Formula  Space group  Theory  Height of the branch point above the valence-band top [eV]
PbGe2O6  #162  an estimate of the branch point (r2SCAN)  2.96
MgZnS2  I-42d  an estimate of the branch point (r2SCAN)  2.04